DFT results

At the PBE (216 sites) level, VV⁰ in 3C-SiC with side Sn+Sn+Sn at (+0.4, −2, −2)% strain shows a zero-field splitting D of 1374 MHz, a rhombic splitting E of 7.51 MHz, a contact coupling a of ¹³C at C1 of 99.7 MHz and a dipolar coupling b of ¹³C at C1 of 19.6 MHz.